DFT results

CaRu2BSi2 in P4/mmm by PBEsol+DMFT => γ 5.424 mJ/(mol K²)
BaAg3Sn in I4mm by r²SCAN => ΔE_hull 61 meV per atom, E_coh per atom 3.07 eV atom⁻¹, density of states at the Fermi level 0.36 per eV per atom, bare Sommerfeld coefficient 4.30 mJ/(mol K²), mass density 7.36 g/cc, ΔHf (incl. SOC) -0.288 eV atom⁻¹
FePt2Zn in P4/mmm, no. 123 by r²SCAN => ΔE_hull 2 meV per atom, E_coh per atom 4.86 eV atom⁻¹, density of states at the Fermi level 0.39 per eV per atom, bare Sommerfeld coefficient 3.72 mJ/(mol K²), mass density 15.12 g/cc, ΔHf (incl. SOC) -0.460 eV atom⁻¹
TaNbSi2C4 in P3m1, no. 156 by PBEsol+DMFT => γ 7.320 mJ/(mol K²)